DFT results

r2SCAN+rVV10 shifted to the HSE06 gap predicts that Al1 Cs1 Hg2 S4 (space group I222, orthorhombic) has a zero-frequency electronic refractive index of 2.20, an ε$_{inf}$ of 4.82, an optical constant n at 589 nm of 2.30, a long-wavelength Δn of 0.310, a Δn(589 nm) of 0.360 and a V$_d$ of 16. r2SCAN+rVV10 with HSE06 band edges predicts that a BeTe(110)/WSe$_2$(0001) heterostructure has a hole barrier from BeTe into WSe$_2$ of -0.384 eV and an electron barrier from WSe$_2$ into BeTe of 0.585 eV. vdW-DF-cx gives Nb1 W1 (space group Cmme, orthorhombic) a density of states within about 0.2 eV of the Fermi energy of 0.634 states/eV per atom and a Fermi-surface average of v$_F$ of 6.360 10⁵ m/s. HSE06 with spin–orbit coupling predicts that Ag2 K1 S4 Sb1 (space group I$\bar{4}$2m, tetragonal) has an a-axis electrical conductivity per relaxation time σ/τ of the undoped material at 600 K of 1.2e-05 ×10¹⁸ per Ω m s, an a-axis electrical conductivity per relaxation time σ/τ of the undoped material at 900 K of 0.0014 ×10¹⁸ per Ω m s, an intrinsic σ/τ along c at 600 K of 7.9e-06 ×10¹⁸ per Ω m s and an intrinsic σ/τ along c at 900 K of 0.00095 ×10¹⁸ per Ω m s. DFT (r2SCAN) gives the (111) surface of Ni8N (space group Fm-3m) (ending in half a plane of N over 4 Ni) a mean tensile surface stress (τ$_{11}$ + τ$_{22}$)/2 of 3.2 N/m. vdW-DF-cx predicts that CaFe$_4$Sb$_{12}$ skutterudite has a net magnetic moment μ of 0.11 μ_B/atom. r2SCAN+U predicts that Ca1 Ga2 O6 V1 (space group C2/c, monoclinic) has an electron density-of-states effective mass of 16 m0, an effective DOS N$_c$ (T = 300 K) of 1.6e+21 per cm³, an energy separation to the next conduction band of the same spin of 0.00 eV, a hole eff. mass of 22 m0, a m$_h$* (DOS) of 15 m0 and a VB effective density of states at 300 K of 1.5e+21 per cm³. DFT (r2SCAN) gives Hf6 N2 O1 (space group P$\bar{3}$1m, trigonal) a r2SCAN plasma frequency of 2.66 eV, a r2SCAN resistivity of a square wire of width 8 nm at 300 K of 127.8 μΩ-cm, a ρ$_{ph}$(77 K) from Ziman's formula with r2SCAN of 15.85 μΩ-cm, a Drude mean free time of electrons at 300 K from the r2SCAN functional of 6.3 fs, a phonon-limited temperature coefficient of resistivity α (r2SCAN, 300 K) of 0.392 % per K and a resistivity anisotropy ρ$_{max}$/ρ$_{min}$ of 1.03. r2SCAN with spin–orbit coupling predicts that holes in TiRhAs (space group Pnma) (remark: The undoped crystal's own electrons and holes change the coefficient by 10 μV/K or more up to 10²¹ per cm³ at 300 K, up to 10²¹ at 600 K and up to 10²¹ at 900 K, and the second set's often at heavier doping and lower temperature too. Those values hang on the overlap, and on giving electrons and holes the same relaxation time. r2SCAN can close a real gap. HSE06 gives these bands no gap) has a S (600 K, doping 1e+18 cm⁻³) of 16 μV/K, a S (600 K, doping 1e+19 cm⁻³) of 17 μV/K, a S (600 K, doping 1e+20 cm⁻³) of 25 μV/K and a S (600 K, doping 1e+21 cm⁻³) of 66 μV/K. r2SCAN+U gives As1 Cr1 O6 Sn1 (space group P4$_2$nm, tetragonal) a shortest As–O bond length of 1.84 Å, a shortest Cr–O bond length of 1.98 Å and a shortest Sn–O bond length of 2.04 Å. DFT (r2SCAN) gives Al1 As2 In3 Sb2 (space group P3m1, trigonal) (-2% axial strain in the [0001] direction) a minimum optical phonon frequency ω$_{min}$ at the Γ point (imaginary modes negative) of 26.68 1/cm. SevenNet-l3i5 (machine-learned potential) gives B2 TiRu (space group Pm$\bar{3}$m, cubic) (-4.5% axial strain in the [111] direction) a minimum optical phonon frequency ω$_{min}$ at the Γ point (imaginary modes negative) of 131.1 1/cm. hybrid DFT (HSE06) predicts that Cl1 Nd1 O3 Se1 (space group Pnma, orthorhombic) (remark: 4f levels left out) has a calculated bandgap energy of 5.67 eV. r2SCAN+rVV10 gives Ca1 Y1 (space group R$\bar{3}$m, rhombohedral) (remark: the magnetic order is undecided) a net magnetic moment μ of 0.32 μ_B/atom. r2SCAN+rVV10 with HSE06 band edges predicts that Fm-3m Ag(100) on I41/a BaMoO4(101), fit 3 (remark: this method failed a lab check: a barrier's change between two metals on one substrate) has a Φ$_{Bn}$ of 1.59 eV and a Φ$_{Bp}$ of 3.94 eV. DFT (r2SCAN) gives a C6 Ta1 Ti5(010) slab (space group C2/m, monoclinic) (outermost layer Ti$_2$C$_2$, subsurface TiTaC$_2$) a shift of the outer Ti atoms toward the vacuum, relative to the slab midplane of -0.16 Å and a shift of the outer C atoms toward the vacuum, relative to the slab midplane of -0.03 Å. DFT (r2SCAN) predicts that Ho2HgO4 (space group C2/m) has an electron density-of-states effective mass of 1.4 m0, an effective DOS N$_c$ (T = 300 K) of 4e+19 per cm³, a CB1–CB2 separation of 1.58 eV, a hole eff. mass of 3.2 m0, a m$_h$* (DOS) of 7.4 m0 and a VB effective density of states at 300 K of 5.1e+20 per cm³. DFT (r2SCAN) gives Ca3 O4 Sr1 (space group Pm$\bar{3}$m, cubic) a compression modulus of 110 GPa. DFT (r2SCAN) gives C3 Li1 N1 O1 Ti4 (space group R3m, rhombohedral) a theoretical density of 4.43 g/cm³, an E$_{compound}$ − E$_{competing}$ phases of 120 meV/atom, a cohesive energy per atom of 6.49 eV/atom and a DOS at the Fermi level of 0.18 per eV per atom. HSE06 with spin-orbit coupling where it matters, at 300 K gives CdGa4Sb4Se (space group R3m) a m*$_{DOS}$,e (HSE06) of 0.05 m0. DFT (r2SCAN) predicts that In1 Sn1 Ti4 (space group C2/m, monoclinic) has a resistivity–mean free path product along the worst axis of 51.7 ×10⁻¹⁶ Ω m². r2SCAN+rVV10 predicts that a-Al$_{0.9}$Sc$_{0.1}$O$_x$N$_y$ (N/(N+O) = 0.27) (remark: a learned potential made the glass) has a mass per unit volume of 3.20 g/cm³. hybrid DFT (HSE06) predicts that Gd3ONSe2 (space group C2/m) has a calculated direct gap E$_g$^dir of 2.77 eV. r2SCAN+rVV10 gives a disordered solid solution of Ge$_{0.625}$Pd$_{0.375}$S (space group Fm$\bar{3}$m, cubic) an E$_{mix}$ of 54.7 meV/atom, an interaction parameter Ω of 0.467 eV per shared site, a net spin magnetic moment per atom of 0.00 μ_B/atom, a theoretical density of 5.67 g/cm³ and a departure of the cell volume from Vegard's law (positive if larger) of -9.5 %. r2SCAN with HSE06 band edges predicts that a Tl-on-Li antisite defect in Li5 O4 Tl1 (space group P4$_2$/nmc, tetragonal) (site (0.12, 0.88, 0.25), multiplicity 8, Wyckoff letter f) (remark: further charges may be stable) has a ZPL energy for hole capture by the +1 charge state of 2.11 eV, a relaxation energy for hole capture in charge state +1 of 0.69 eV, an average phonon energy ⟨ħω⟩ for hole trapping at a defect of charge +1 of 58 meV, a Huang–Rhys factor S (lower bound, hole capture, q = +1) of 11.9, a classical barrier for nonradiative hole capture in charge state +1 of 0.72 eV and a peak photon energy emitted if hole capture by the +1 charge state is radiative of 1.41 eV. SCAN gives indium monoxide (space group I4/mmm, tetragonal) a calculated bandgap energy of 0.98 eV. HSE12 gives a La2 O6 V1 Zn1(11$\bar{2}$0) slab (space group R$\bar{3}$, rhombohedral) (8.4 Å thick) a calculated bandgap energy of 3.79 eV. r2SCAN with HSE06 band edges gives Hf on Ca's site in CaHfTi2O7 (space group P-1) (site 2i at 0.25 0.5 0.5) (remark: further charges may be stable) a ZPL energy for hole capture by the +1 charge state of 3.77 eV, a relaxation energy for hole capture in charge state +1 of 0.91 eV, an average phonon energy ⟨ħω⟩ for hole trapping at a defect of charge +1 of 73 meV, a Huang–Rhys factor S (lower bound, hole capture, q = +1) of 12.4, a classical barrier for nonradiative hole capture in charge state +1 of 2.23 eV and a peak photon energy emitted if hole capture by the +1 charge state is radiative of 2.85 eV. hybrid DFT (HSE06) predicts that a disordered solid solution of GaPAs (As fraction 0.109) (space group F$\bar{4}$3m, cubic) has a bandgap E$_g$ (VBM → CB at L) of 2.40 eV and a separation between the VBM and the conduction-band edge close to wave vector (0.35, 0.35, 0.35) of 2.61 eV. hybrid DFT (HSE06) gives cryolite-type Na$_3$ScCl$_6$ a calculated bandgap energy of 5.63 eV. DFT (r2SCAN) gives Rh1 Si3 Y2 (space group P6$_3$/mmc, hexagonal) an electronic density of states at the Fermi level N(E$_F$) of 0.27 per eV per atom. r2SCAN+rVV10 predicts that Cr1 Ga2 Te4 (space group P$\bar{3}$m1, trigonal) has a mean ε2 over 800–2500 nm (interband only, no Drude term) of 4.2.